Calculated properties

[DFT (r2SCAN)] Ag1 Br2 Li1 (space group #31): D_calc = 4.14 g/cm3, formation energy ΔE_cp relative to the most competing phases = 16 meV atom⁻¹, atomization energy per atom = 2.86 eV per atom
[DFT (PBE)] HfZr2N3 (space group P21/m): D_calc = 9.326 g/cm3, average nearest-neighbor distance = 2.265 angstrom, lattice parameter a = 5.613 angstrom, b-axis lattice constant = 3.226 angstrom, cell parameter along the c axis = 7.923 angstrom, ∠(a, c) of the conventional cell = 90.12 deg
[DFT (r2SCAN)] N12 Si11 (space group #217): D_calc = 2.98 g/cm3, atomization energy per atom = 5.84 eV per atom
[DFT (r2SCAN)] S3 Sn1 Tl2 (space group #36): D_calc = 5.97 g/cm3, formation energy ΔE_cp relative to the most competing phases = 18 meV atom⁻¹, atomization energy per atom = 3.20 eV per atom [lab value: S3 Sn1 Tl2 (monoclinic, C2/m): density 6.34 g/cm³]
[DFT (r2SCAN)] Ba3Ca3IrPt2 (space group P-62m): D_calc = 6.92 g/cm3, formation energy ΔE_cp relative to the most competing phases = 60 meV atom⁻¹, atomization energy per atom = 4.00 eV per atom, DOS at the Fermi level = 0.32 per eV per atom
[DFT (r2SCAN)] Sr2Nb2O7 (space group Ima2): D_calc = 5.14 g/cm3, formation energy ΔE_cp relative to the most competing phases = 35 meV atom⁻¹, atomization energy per atom = 6.47 eV per atom [lab value: Sr2Nb2O7 (Cmc21): density 5.1 g/cm³ (X-ray density)]
[DFT (r2SCAN)] Ni5 Pt4 V3 (space group #139): D_calc = 13.41 g/cm3, formation energy ΔE_cp relative to the most competing phases = 9 meV atom⁻¹, atomization energy per atom = 5.37 eV per atom, DOS at the Fermi level = 0.66 per eV per atom
[DFT (PBE)] Br1 K1 O3 (space group #160): D_calc = 2.96 g/cm3, formation energy ΔE_cp relative to the most competing phases = 87 meV atom⁻¹, atomization energy per atom = 2.95 eV per atom [lab value: density 3.27 g/cm³]